Calculated properties

crystal & symmetry & case & method & remark & result \\
\hline
GaAu$_2$Ca$_2$ & Immm, No. 71 & - & r2SCAN & - & calculated E$_g$^SOC 0.00 eV \\
Al$_4$Pt$_3$PdLa$_2$ & P$\bar{4}$m2, No. 115 & - & r2SCAN & - & calculated E$_g$^SOC 0.00 eV \\
Pt$_6$CoHf & P4/mmm, No. 123 & - & r2SCAN & - & calculated E$_g$^SOC 0.00 eV \\
MgPtTe2 & Immm & - & HSE06 & - & calculated E$_g$^SOC 0.00 eV \\
SnAlSe$_2$ & I4/mcm, No. 140 & - & r2SCAN+rVV10 & - & calculated E$_g$^SOC 0.00 eV \\
Ba$_{0.238}$Pb$_{0.762}$TiO$_3$ & P4mm, No. 99 & randomly mixed alloy & HSE06 & - & calculated E$_g$^SOC 3.22 eV; calculated min. direct E$_g$ (sampled k-points) 3.87 eV; calculated bowing parameter b of the energy gap 1.03 eV \\
Sn$_2$CaSrAs$_2$ & P4mm, No. 99 & - & HSE06 & - & calculated E$_g$^SOC 0.00 eV \\
ScAu2Zn2Ga2 & R-3m & - & r2SCAN & - & calculated E$_g$^SOC 0.00 eV \\
PaCs$_6$O$_6$ & R$\bar{3}$, No. 148 & - & r2SCAN+rVV10 & - & calculated E$_g$^SOC 0.00 eV \\
Ir$_6$Ru$_5$Mn & Cmmm, No. 65 & - & r2SCAN & - & calculated E$_g$^SOC 0.00 eV \\
ZnIr$_3$Mg$_6$ & C2/m, No. 12 & - & r2SCAN & - & calculated E$_g$^SOC 0.00 eV \\
W$_6$V$_7$ & R$\bar{3}$m, No. 166 & - & r2SCAN & - & calculated E$_g$^SOC 0.00 eV \\
Pt$_2$Mg$_3$ & P$\bar{3}$m1, No. 164 & - & r2SCAN & - & calculated E$_g$^SOC 0.00 eV \\
Al$_{2.533}$Y$_{1.467}$C$_3$ & R$\bar{3}$m, No. 166 & randomly mixed alloy & HSE06 & The cell didn't keep the structure that is given, since its atoms moved up to 1.5 Å from their sites, so its values are those of a distorted form & calculated E$_g$^SOC 1.26 eV \\
SrNiPu2N4 & Cmcm & - & r2SCAN & - & calculated E$_g$^SOC 0.00 eV \\
ZrK$_{16}$Si$_7$Se$_8$S$_{16}$ & Cm, No. 8 & - & HSE06 & - & calculated E$_g$^SOC 3.27 eV \\
Ga$_4$Au$_3$MgBa$_2$ & P$\bar{4}$m2, No. 115 & - & r2SCAN & - & calculated E$_g$^SOC 0.00 eV \\
Pa$_2$CeK$_3$Te$_6$ & C2/m, No. 12 & - & r2SCAN+rVV10 & - & calculated E$_g$^SOC 0.00 eV \\
Sn$_3$Rh$_4$Sr$_2$Ge & P$\bar{4}$m2, No. 115 & - & r2SCAN & - & calculated E$_g$^SOC 0.00 eV \\
HfTiC2 & R-3m & - & r2SCAN & - & calculated E$_g$^SOC 0.00 eV \\
In$_{0.754}$Al$_{0.246}$P & F$\bar{4}$3m, No. 216 & randomly mixed alloy & HSE06 & - & calculated E$_g$^SOC 1.98 eV; calculated bowing parameter b of the energy gap 0.55 eV \\
AgGa$_{0.9}$In$_{0.1}$O$_2$ & R$\bar{3}$m, No. 166 & randomly mixed alloy & HSE06 & - & calculated E$_g$^SOC 1.95 eV; calculated bowing parameter b of the energy gap 0.25 eV \\
SnMgCu$_2$Te$_4$ & P$\bar{4}$2m, No. 111 & - & r2SCAN+rVV10 & - & calculated E$_g$^SOC 0.00 eV \\
Ba2Al2Sb3 & C2/m & - & HSE06 & - & calculated E$_g$^SOC 0.00 eV \\
Pt$_2$PaLiP$_2$ & P$\bar{3}$m1, No. 164 & - & r2SCAN & - & calculated E$_g$^SOC 0.00 eV \\
PtRhMg$_2$ & P4/mmm, No. 123 & - & r2SCAN & - & calculated E$_g$^SOC 0.00 eV \\
tristrontium dibismuthide (Sr$_3$Bi$_2$) & I$\bar{4}$2d, No. 122 & - & r2SCAN+rVV10 & - & calculated E$_g$^SOC 0.00 eV \\
ScBiSe$_2$ & R$\bar{3}$m, No. 166 & - & HSE06 & - & calculated E$_g$^SOC 0.00 eV \\
BaB$_8$C$_2$N$_6$ & Pnnm, No. 58 & - & HSE06 & - & calculated E$_g$^SOC 2.44 eV \\
Al$_{12}$CuAg$_{11}$Se$_{12}$S$_{12}$ & P1, No. 1 & - & r2SCANh & - & calculated E$_g$^SOC 2.59 eV; theoretical density 4.46 g/cm³; E$_{compound}$ − E$_{competing}$ phases 9 meV per atom \\
PdAgAuIn & I-4m2 & - & r2SCAN & - & calculated E$_g$^SOC 0.00 eV \\
IrSnAuSe$_3$ & Cmcm, No. 63 & - & HSE06 & - & calculated E$_g$^SOC 0.00 eV \\